First-principles data

Task: estimate the r2SCAN result for LiLa₂AuO₂Te₂ (space group P4̄m2) (same cell size and shape as LiLa₂AuO₂Se₂).
Answer: lowest zone-center optical phonon frequency (negative if imaginary) 45.13 cm-1, mean electronic dielectric constant ε∞ 7.977 and orientationally averaged refractive index in the long-wavelength limit 2.824

Q: What does r2SCAN give for KNd₂NbO₆ (space group C2/m) (at a temperature of 600 K)?
A: The lattice thermal conductivity κL in the a direction is 2.3 W m⁻¹ K⁻¹, the κL,b is 2.8 W m⁻¹ K⁻¹ and the lattice thermal conductivity along the c axis is 2.0 W m⁻¹ K⁻¹.

Q: What does r2SCAN give for La₂PdGa₁₀ (space group I4/mmm)?
A: The smallest gallium–gallium separation d_min is 2.44 Å, the NN Pd–Ga separation is 2.58 Å and the NN La–Ga separation is 3.30 Å.

Q: What does r2SCAN+rVV10 give for C₅H₇ClNO₄PZn (space group P2₁/c)?
A: The chlorine 3p occupation number per atom is 5.7 and the normalized first moment of the occupied Cl 3p projected density of states about the VBM is -0.56 eV.

Task: estimate the r2SCAN+rVV10 result for RbPd₂Se₃ (space group R3̄m).
Answer: mn* parallel to the (001) plane 0.28 m_0 and electron effective mass me* along the c direction 0.62 m_0

Q: What does r2SCAN give for the (111) surface plane of thiospinel MnSc₂S₄ (terminated by a half-occupied layer of Sc, with Mn and 3 S beneath)?
A: The γ_surf is 0.9 J m-2.

Q: What does HSE06 give for Li₂SnGeCl₆ (space group R3)?
A: The calculated E_gap is 4.8 eV.

Task: estimate the r2SCAN result for Ca₄BiAsO (space group I4mm) (at a temperature of 300 K).
Answer: a-axis lattice thermal conductivity of a single 100 nm grain 2.4 W m⁻¹ K⁻¹, lattice contribution to the thermal conductivity along b within one grain of size 100 nm 2.4 W m⁻¹ K⁻¹ and c-axis lattice thermal conductivity of a single 100 nm grain 1.3 W m⁻¹ K⁻¹

Task: estimate the r2SCAN+rVV10 result for the Ni₃B(010) [Pnma]/LiNbO₂(0001) [P6₃/mmc] interface (remark: this method failed a lab check: work of separation).
Answer: work of separation 1.66 J m-2

Task: estimate the r2SCAN result for CZSiS (space group Pmn2₁) (+3% [010] uniaxial strain).
Answer: hole effective mass (harmonic mean over directions) 0.892 m_0, E_strain 4.735 meV atom⁻¹ and uniaxial normal stress (compression negative) 2.947 GPa

Task: estimate the r2SCAN+rVV10 result for Rb₂AuIBr₆ (space group P2₁/c).
Answer: ΔE_hull 9 meV atom⁻¹, cohesive energy Ec 2.52 eV per atom, D_calc 4.57 g/cm3 and E_form (SOC) -0.940 eV per atom

Q: What does r2SCAN give for LaBiAl₂O₆ (space group R3)?
A: The net magnetization is 0.0 μB per atom.

Task: estimate the r2SCAN + SOC result for negative charge carriers (e⁻) in zinc tin diarsenide (space group R3m) (remark: The undoped crystal's own electrons and holes change the coefficient by 10 μV/K or more up to 10¹⁹ per cm³ at 300 K, up to 10²⁰ at 600 K and up to 10²⁰ at 900 K, and the second set's often at heavier doping and lower temperature too. Those values hang on the gap, and on giving electrons and holes the same relaxation time. r2SCAN usually makes a gap too narrow. HSE06 gives these bands a gap of 0.04 eV).
Answer: S at carrier concentration 1e+18 cm⁻³ and T = 900 K -93 μV/K, S at carrier concentration 1e+19 cm⁻³ and T = 900 K -104 μV/K, S at carrier concentration 1e+20 cm⁻³ and T = 900 K -153 μV/K and S at carrier concentration 1e+21 cm⁻³ and T = 900 K -71 μV/K

Task: estimate the r2SCAN result for Y₂NiPtAl₄ (space group Amm2).
Answer: calculated energy gap including spin-orbit interaction 0.00 eV

Task: estimate the r2SCAN result for CaY₂Ag₃ (space group P4/mmm).
Answer: calcium electric field gradient (Vzz) -0.79 ×10²¹ V/m², Ca quadrupolar asymmetry parameter ηQ 0.00, abs(CQ) for Ca 0.783 MHz and highest pure quadrupole resonance frequency of calcium 0.168 MHz

Q: What does r2SCAN+U, with HSE06's ε∞ give for Ta2VO6 (space group P42/mnm)?
A: The static relative permittivity is 28.

Task: estimate the HSE06 + SOC result for GaGeS (space group R3̄m).
Answer: intrinsic carrier concentration at 600 K 2.3e+16 cm⁻³ and intrinsic carrier concentration at 900 K 3.8e+17 cm⁻³

Task: estimate the r2SCAN + SOC result for hole transport in Ga₄Sb₃As (space group P4̄3m) (remark: The undoped crystal's own electrons and holes change the coefficient by 10 μV/K or more up to 10¹⁹ per cm³ at 300 K, up to 10¹⁹ at 600 K and up to 10²⁰ at 900 K, and the second set's often at heavier doping and lower temperature too. Those values, of which some even have their sign reversed, hang on the overlap, and on giving electrons and holes the same relaxation time. r2SCAN can close a real gap. HSE06 gives these bands a gap of 0.27 eV).
Answer: S at carrier concentration 1e+18 cm⁻³ and T = 600 K -1 μV/K, S at carrier concentration 1e+19 cm⁻³ and T = 600 K 55 μV/K, S at carrier concentration 1e+20 cm⁻³ and T = 600 K 126 μV/K and S at carrier concentration 1e+21 cm⁻³ and T = 600 K 52 μV/K

Task: estimate the r2SCAN+rVV10 result for Ba2IrBiN (space group P4/mmm).
Answer: PDOS(EF) of barium 5d orbitals per eV per atom of Ba 0.12, PDOS(EF) of iridium 5d orbitals per eV per atom of Ir 0.53, PDOS(EF) of bismuth 6s orbitals per eV per atom of Bi 0.015, PDOS(EF) of bismuth 6p orbitals per eV per atom of Bi 0.44 and PDOS(EF) of nitrogen 2p orbitals per eV per atom of N 0.27

Q: What does r2SCAN give for Cu₂GaAlSe₂S₂ (space group C2)?
A: The linear pressure coefficient of Eg is 65.1 meV/GPa, the calculated band gap volume deformation potential is -5.10 eV, the calculated rate of change of the minimum vertical gap with the natural logarithm of volume is -5.10 eV and the bulk modulus B is 78.5 GPa.

Q: What does r2SCAN give for HgO2 (space group Pa-3) (at 15 GPa)?
A: The unit-cell edge length a is 5.292 Å, the D_calc is 10.42 g/cm3, the nearest-neighbor distance averaged over all atoms is 1.737 Å and the dilatation ΔV/V is -10.33 %.

Q: What does r2SCAN+rVV10 give for 1L arsenene/Cu(110)?
A: The unrelaxed interfacial cleavage energy is 1.19 J m-2, the interlayer spacing at the contact is 2.18 Å, the contact work function is 4.49 eV and the vacuum level with the sheet relative to that without it is -0.250 eV.

Task: estimate the r2SCAN result for Y₃NS₂ (space group P3̄m1).
Answer: abs(CQ) for S 2.58 MHz and highest pure quadrupole resonance frequency of sulfur 1.29 MHz

Q: What does r2SCAN give for Li2Sc2USe6 (space group C2/m)?
A: The average atomic basin volume of lithium from Bader analysis is 4.0 Å3, the average atomic basin volume of scandium from Bader analysis is 10.8 Å3, the average atomic basin volume of uranium from Bader analysis is 20.3 Å3 and the average atomic basin volume of selenium from Bader analysis is 35.2 Å3.

Task: estimate the r2SCAN+U result for EuMn₂O₃ (space group P3̄m1).
Answer: density of electronic states at εF 0.22 per eV per atom

Q: What does r2SCAN give for RbKPuO4 (space group Cmcm)?
A: The net magnetization is 0.0 μB per atom.

Task: estimate the r2SCAN result for AgGa₂Al₃ (space group C2/m).
Answer: density of electronic states at εF 0.38 per eV per atom

Q: What does r2SCAN give for ScPd₄Sn (space group C2/m)?
A: The ⟨ε2^inter⟩ (800–2500 nm) is 36.

Task: estimate the HSE06 + SOC result for MoAlB MAB phase (space group Cmcm).
Answer: intrinsic a-axis conductivity per unit relaxation time (σa/τ) at T = 300 K 360 ×10¹⁸ per Ω m s, intrinsic a-axis conductivity per unit relaxation time (σa/τ) at T = 600 K 350 ×10¹⁸ per Ω m s, intrinsic a-axis conductivity per unit relaxation time (σa/τ) at T = 900 K 350 ×10¹⁸ per Ω m s, σb/τ (undoped, 300 K) 48 ×10¹⁸ per Ω m s, σb/τ (undoped, 600 K) 49 ×10¹⁸ per Ω m s and σb/τ (undoped, 900 K) 52 ×10¹⁸ per Ω m s

Q: What does r2SCAN give for dipotassium hexafluorotitanate (space group P6₃mc)?
A: The potassium 3p occupation number per atom is 6.0, the normalized first moment of the occupied K 3p projected density of states about the VBM is -9.07 eV, the titanium 3d occupation number per atom is 1.8, the normalized first moment of the occupied Ti 3d projected density of states about the VBM is -2.38 eV, the fluorine 2p occupation number per atom is 5.6 and the normalized first moment of the occupied F 2p projected density of states about the VBM is -1.20 eV.

Q: What does r2SCAN+rVV10 give for the RuO₂(100) [P4₂/mnm]/CaP(101̄0) [P6̄2m] interface (remark: this method failed a lab check: work of separation)?
A: The work of separation is 3.25 J m-2.

Task: estimate the r2SCAN result for YPd₂AgGa₂ (space group P3̄m1).
Answer: T_vis of a 10 nm film 44 %, width of the hyperbolic frequency range 0.00 eV and ⟨ε2^inter⟩ (800–2500 nm) 28